DFT results

Crystal, Symmetry, System, Method, Remark, Result
Ni10AlGaAs2, I4/mmm, -, optB86b-vdW, "doubtful: the average over energy may be far from the value at the Fermi level itself, and can even change the other way", density of electronic states g(E) within roughly 0.4 eV on either side of the Fermi level 0.413 states/eV per atom
HgSnS, P3m1, -, r2SCAN+rVV10, -, K/G 3.70; longitudinal elastic wave velocity (v_l) 2.03 km s⁻¹; shear sound velocity 0.91 km s⁻¹; average speed of sound 1.02 km s⁻¹; Debye temp. 99 K; minimum lattice thermal conductivity 0.23 W/mK
MgCdSeS, Pna21, "temperature: 600, bands: hse06, carriers: electrons, doping: 19", perturbation theory (r2SCAN), -, ε_inf specified in the AMSET settings 4.8
HfNi2ZnSb2, I-42d, -, DFT (r2SCAN), -, real permittivity ε′ at 633 nm 15; imaginary dielectric function ε_2(633 nm) 18
Zr4C3N, R-3m, -, DFT (r2SCAN), -, spin polarization of the current (negative for minority spin) 0.00 %; min. plasma freq. over all directions 3.24 eV; maximum plasma frequency over all directions 4.88 eV; product of bulk resistivity and electron mean free path 21.8 10⁻¹⁶ Ω m²; best-axis resistivity scaling figure of merit ρ_0 × λ 17.8 10⁻¹⁶ Ω m²; resistivity times electron mean free path along the axis where the product is largest 39.8 10⁻¹⁶ Ω m²
Ca2Pd3AgAs4, P-4m2, -, DFT (r2SCAN), -, V_zz(Ca) 0.62 ×10²¹ V/m²; Ca quadrupolar asymmetry parameter η_Q 0.39; absolute value of the nuclear quadrupole coupling constant of calcium 0.615 MHz; highest ν_NQR(Ca) 0.130 MHz; V_zz(Ag) 0.38 ×10²¹ V/m²; Ag quadrupolar asymmetry parameter η_Q 0.00
Cu3O2, R-3m, -, DFT (r2SCAN), -, bulk modulus 56 GPa
Hf2TiSe6, C2/m, -, r2SCAN+D3(BJ), -, max. Γ phonon freq. (computed cell) 268.7 cm-1
MgAuF6, C2/c, -, DFT (r2SCAN), -, mean atomic volume 12 Å3/atom
Ba3Ga2Ge4O14, P321, -, DFT (r2SCAN), -, r.m.s. amplitude of thermal vibration of Ba along the c-axis at T = 298 K 0.089 angstrom; rms displacement of Ba perpendicular to c at 298 K 0.080 angstrom; r.m.s. amplitude of thermal vibration of Ga along the c-axis at T = 298 K 0.078 angstrom; rms displacement of Ga perpendicular to c at 298 K 0.074 angstrom; r.m.s. amplitude of thermal vibration of Ge along the c-axis at T = 298 K 0.062 angstrom; rms displacement of Ge perpendicular to c at 298 K 0.067 angstrom
Si33.1B3.3O48.3N15.3 glass, -, -, r2SCAN+rVV10, a learned potential made the glass, clamped-ion relative permittivity 2.52; static relative permittivity 4.71
Ca2Pd6Sn, C2/m, -, DFT (r2SCAN), -, average Ca Bader charge 1.41 e; average Pd Bader charge -0.55 e; average Sn Bader charge 0.48 e
HgZnSe2, I-42d, "missing Se atom (v_Se), at the chemical potential limit most favorable to the defect", r2SCAN+rVV10 with HSE06 band edges, -, formation energy for E_F in the middle of the band gap 1.46 eV
P6222 NbGe2(10-10) on Pm-3m CsCl(110), -, -, r2SCAN+rVV10, this method failed a lab check: work of separation, ideal work of separation (W_sep) 0.67 J/m2
Ti6IrZn(110) surface, Pm-3, -, DFT (r2SCAN), -, work function 3.4 eV
FeCoNi3, R3m, -, PBEsol+DMFT, -, largest paramagnetic-state d-shell local moment at long times 1.975 Bohr magnetons; largest instantaneous d-shell moment m_inst 2.464 Bohr magnetons